Computed values

intermetallic SrAuZn3 (space group I4mm, tetragonal) by r2SCAN => ρ × λ parallel to the c axis 19.22 10⁻¹⁶ Ω m²
hafnium titanium niobium nitride HfTiNbN3 (space group I4mm, tetragonal) by r2SCAN => ρ × λ parallel to the c axis 86.15 10⁻¹⁶ Ω m²
intermetallic Ba2SrCaCd (space group P4/mmm, tetragonal) by r2SCAN => ρ × λ parallel to the c axis 25.37 10⁻¹⁶ Ω m²
intermetallic CuPd2In3 (space group P4/mmm, tetragonal) by PBEsol => ρ × λ parallel to the c axis 14.90 10⁻¹⁶ Ω m²